| Compound | Space group | Theory | Result |
|---|---|---|---|
| Ra7Rh2O11 | No. 139 | PBEsol | volume of the unit cell (Z = 2) 714.0 Å³ |
| Fe2CoPdNi4 | P4/mmm | r2SCAN | conventional cell volume 92.02 Å³; number of atoms in the cell 8; volume per atom 11.50 Å³ |
| BaCa3Pd8 | No. 156 | r2SCAN | cell volume 234.8 Å³; number of atoms in the cell 12 |
| rock-salt BaO | - | PBEsol | unit-cell volume (Z = 4) 167.4 Å³ |
| YScS2 | No. 187 | r2SCAN | unit cell volume (Z = 2) 156.6 Å³ |
| NaHSe | No. 129 | r²SCAN+D3(BJ) | volume of the unit cell 124.1 Å³; number of atoms in the cell 6; volume per atom 20.69 Å³ |
| Ca2Fe2O5 | Pmc21 | r²SCAN+U | unit cell volume (Z = 2) 227.3 Å³; volume per atom 12.63 Å³ |
| Mg6S5Se | No. 156 | LDA | unit cell volume (12 atoms) 275.8 Å³ |
| PdIn14Ge6S28 | No. 2 | r²SCANh | unit-cell volume 1112 Å³; number of atoms in the cell 49 |
| Cd2NF | No. 141 | PET-MAD-S 1.6 (machine-learned potential) | cell volume V (Z = 4) 233.6 Å³ |
| NbTiCN | No. 156 | PBEsol | unit cell volume (4 atoms) 42.03 Å³ |
| δ-Ni3Sb | - | PBE | volume of the conventional unit cell 106.2 Å³; number of atoms in the cell 8 |
| Y2N | No. 166 | PBEsol | volume of the conventional unit cell (hexagonal axes) 367.4 Å³; number of atoms in the cell 18; volume per atom 20.41 Å³ |
| BaInAl2Ge | No. 44 | r2SCAN | unit cell volume 249.9 Å³; number of atoms in the cell 10; volume per atom 24.99 Å³ |
| LaAlO3 | No. 194 | SevenNet-0 (machine-learned potential) | unit cell volume 137.8 Å³; number of formula units Z 2 |
| YScNi2Zn | No. 44 | MACE-MPA-0 (machine-learned potential) | unit cell volume (10 atoms) 174.2 Å³ |